hybrid DFT (HSE06) gives Ti2LaO5 [Pmmn] a calculated minimum direct energy gap of 0.59 eV.
hybrid DFT (HSE06) predicts that arsenopyrite FeAsS has a calculated minimum direct energy gap of 1.65 eV. In experiments on FeAsS (P21/c), the band gap is 0.78 eV.
hybrid DFT (HSE06) gives MgCu2O4 [I41/amd] a calculated minimum direct energy gap of 2.71 eV.
PBE0 predicts that WLa2O6 [I-42m] has a calculated minimum direct energy gap of 6.59 eV, a density ρ of 6.20 g cm⁻³ and an E_compound − E_competing phases of 95 meV atom⁻¹.